[r²SCAN+rVV10] amorphous Al44Ta39Hf17 oxide (remark: a learned potential made the glass): vibrational entropy at 300 K = 2.10 k_B per atom, zero-point energy per atom = 78.8 meV/atom
[r²SCAN+rVV10, harmonic] BaHgSe2 in Pmc21, orthorhombic, element: Hg: upper-to-lower edge frequency ratio of the lowest phonon band gap (r2SCAN, 1 if no gap) = 1.22, E_ZPE (r2SCAN) = 18.5 meV/atom, vibrational entropy S_vib at 298 K (r2SCAN) = 191.2 J/(mol K), centroid of the Hg-projected phonon DOS calculated with r2SCAN = 65 cm⁻¹, Hg-sublattice mean force constant at the r2SCAN level = 90 N/m, RMS displacement of Hg along one axis at 0 K (r2SCAN) = 0.0442 Å
[PBEsol+DMFT] triiron boride (Fe3B) in Pnma, orthorhombic, +2% biaxial strain in the (010) plane: electronic specific-heat coefficient γ = 54.52 mJ/(mol K²)
[DFT (r2SCAN)] Hf3MnN in Cmcm, orthorhombic: convex hull distance ΔE_hull = 37 meV/atom, crystal binding energy relative to isolated atoms = 6.27 eV/atom, N(E_F) = 0.66 per eV per atom, bare electronic specific heat coefficient γ = 7.80 mJ/(mol K²), ρ = 12.21 g/cc, spin-orbit-corrected formation energy per atom = -0.852 eV/atom
[DFT (r2SCAN)] ZrFeSb in P63mc, hexagonal: convex hull distance ΔE_hull = 140 meV/atom, crystal binding energy relative to isolated atoms = 4.70 eV/atom, N(E_F) = 0.35 per eV per atom, bare electronic specific heat coefficient γ = 2.46 mJ/(mol K²), ρ = 7.87 g/cc, spin-orbit-corrected formation energy per atom = -0.401 eV/atom
[PBEsol+DMFT] NbMoAs2 in Pc, monoclinic: electronic specific-heat coefficient γ = 4.960 mJ/(mol K²)
[DFT (r2SCAN)] SrY5 in Cm: convex hull distance ΔE_hull = 92 meV/atom, crystal binding energy relative to isolated atoms = 3.64 eV/atom, N(E_F) = 0.99 per eV per atom, bare electronic specific heat coefficient γ = 14.04 mJ/(mol K²), ρ = 4.10 g/cc
[PBEsol+DMFT] Ru3RhCo3 in R3m, rhombohedral: electronic specific-heat coefficient γ = 43.029 mJ/(mol K²)